Simulation summary

compound; symmetry; functional; energy above the convex hull [meV atom⁻¹]; cohesive energy [eV atom⁻¹]; crystallographic density Dx [g/cm³]; formation energy with SOC [eV atom⁻¹]
Tl3TaS4; #217; r²SCAN+rVV10; 0.0; 4.25; 6.84; -0.731
Tl2SbI5; C2/m; r²SCAN+rVV10; 88; 2.32; 5.59; -0.421
HgPdF5; #15; r²SCAN; 32; 2.79; 6.54; -1.501
Na2HgTe2; #72; r²SCAN+rVV10; 16; 2.31; 5.47; -0.717